{"compound": "Fe4CoGa", "space_group": "P4/mmm, tetragonal", "method": "r²SCAN", "net moment [μB per atom]": 2.03}